| compound | space group | functional | result |
|---|---|---|---|
| alpha-quartz SiO2 | P3_121, No. 152 | r2SCAN+D4 | unit cell volume (9 atoms) 111.8 Å³ |
| Ca4P2BrI | R-3m, No. 166 | PBEsol | unit cell volume (hexagonal axes, 24 atoms) 658.2 Å³ |
| CsHgBe2F8 | C2/m, No. 12 | r²SCAN | conventional cell volume 383.8 Å³; number of formula units Z 2 |
| Re4Tc | P63/mmc | r²SCAN | volume of the unit cell 146.3 Å³; number of atoms in the cell 10 |
| CsCl-type TiRu | - | r²SCAN | cell volume 28.84 Å³; number of formula units Z 1 |
| HfZr3Ni4Ge4 | Pm, No. 6 | r²SCAN | volume of the conventional unit cell 185.1 Å³; number of formula units Z 1; volume per atom 15.42 Å³ |
| beta-GaN | - | PET-OMat-S (machine-learned potential) | conventional cell volume 94.06 Å³; number of atoms in the cell 8 |
| Nb2C | P-3m1, No. 164 | PBEsol | conventional cell volume (Z = 1) 41.44 Å³ |
| WTaSi4 | Cmmm | PET-OMat-S (machine-learned potential) | unit cell volume (Z = 2) 170.5 Å³ |
| Er2FeGa8 | P4/mmm, No. 123 | PBE | conventional cell volume (11 atoms) 198.3 Å³ |
| K4I3Br | Pm-3m | PBE | volume of the conventional unit cell 355.1 Å³; number of atoms in the cell 8 |
| NaCl-type UBi | - | HSE06 | unit cell volume (Z = 4) 276.9 Å³ |